Computed values

## Sr16Al24AsO48Se3 (F-43m, No. 216)
r2SCAN results
remark: the magnetic order is undecided
magnetic moment: 1.00 μB/formula unit

## CoPdNi2 (P4/mmm, No. 123)
LDA results
magnetic moment: 3.13 μB/formula unit

## chalcopyrite ZnGeP2
r2SCAN results
magnetic moment: 0.00 μB/formula unit

## KCaP (P-6m2, No. 187)
HSEsol results
magnetic moment: 0.00 μB/formula unit